When PbBaI [P4/nmm] is calculated with r2SCAN, the smallest principal plasma frequency ħω_p is 0.39 eV, the solar-weighted absorptance of a planar surface is 44 %, the negative of the ratio of the real to the imaginary part of the permittivity at 633 nm is 0.00, the reflectivity at 633 nm is 64 % and the luminous transmittance in daylight (10 nm film) is 77 %.

We ran r2SCAN on Zr₂MgCN₂ [P3̄m1] and found that its formation energy per atom is -1.36 eV atom⁻¹.

We ran r2SCAN+rVV10 on La₂KGeCl₂ [P3̄m1] and found that its largest principal plasma frequency is 3.35 eV and its intermediate-to-minimum plasma frequency ratio is 5.6.

We ran LDA on HfSiC₂ [R3m] (ε_biax = +1% in the (0001) plane) and found that its volume is 12.9 Å³/atom.

We ran r2SCAN on Ir₄Ba₄B₃ [Cm] and found that its net spin moment is 0.00 μB/atom.

We ran r2SCAN on Sn₄CuBiTe₆ [P6₃] and found that its net spin moment is 0.00 μB/atom.

When LuLi₂SbS₄ [C2] is calculated with an optimally tuned hybrid with spin-orbit coupling, the calculated bandgap energy is 1.19 eV.

When Mg₂(OH)₄·7H₂O [P2] is calculated with r2SCAN+rVV10, the volume is 9.2 Å³/atom.